Sc3PtAu2 [P4/mmm] was studied in GGA-PBEsol, where its unit cell volume equals 110.1 Å³, its number of atoms in the cell equals 6 and its volume per atom equals 18.36 Å³. Within HSEsol, the barium magnesium lead antimonide BaMg4PbSb2 [P4/mmm] is found to have a unit cell volume of 229.3 Å³ and a number of formula units Z of 1. Within r²SCAN, the cobalt hafnium silicide Co2Hf3Si4 [C2/m] is found to have a unit cell volume of 266.6 Å³ and a number of atoms in the cell of 18. the Nb-Ir-Al compound NbIr4Al [F-43m] was studied in MS-PBEl, where its unit cell volume equals 375.4 Å³ and its number of atoms in the cell equals 24. SiGeO4 [C2221] was studied in PET-OMat-S (machine-learned potential), where its unit cell volume equals 368.1 Å³, its number of formula units Z equals 4 and its volume per atom equals 15.34 Å³. the barium indium oxide Ba3In2O6 [I4/mmm] was studied in SevenNet-l3i5 (machine-learned potential), where its unit cell volume equals 398.6 Å³ and its number of formula units Z equals 2. Al2In4N4SbP [Cm] was studied in HSE06, where its unit cell volume equals 420.2 Å³, its number of formula units Z equals 2 and its volume per atom equals 17.51 Å³. Within PBE0, Ca16BiSi7O31F [Cm] is found to have a unit cell volume (112 atoms) of 1578 Å³ and a volume per atom of 14.09 Å³. Within rVV10, Sc2Se3 [R-3m] is found to have a unit cell volume (hexagonal axes) of 369.9 Å³ and a number of atoms in the cell of 15. the Mn-Fe-Al compound MnFe6Al5 [Cmmm] was studied in MACE-MPA-0 (machine-learned potential), where its unit cell volume (Z = 2) equals 282.3 Å³. Within PET-OMat-S (machine-learned potential), T′-La2PdO4 [I4/mmm] is found to have a unit cell volume (Z = 2) of 211.5 Å³ and a volume per atom of 15.11 Å³. Within r²SCAN, BaCa2Zn3O3S3 [R3] is found to have a unit cell volume (hexagonal axes, 36 atoms) of 662.9 Å³ and a volume per atom of 18.41 Å³.